First-principles data

r²SCAN predicts that ScHf2AgN [P4/mmm] has an unscreened intraband plasma energy of 3.28 eV, a lowest principal unscreened plasma frequency of 2.64 eV, a lowest-energy plasmon of 9.35 eV, a solar-weighted absorptance of an optically thick sample of 52 %, a luminous transmittance of a 10 nm thick film of 26 % and a hyperbolic bandwidth of 0.01 eV.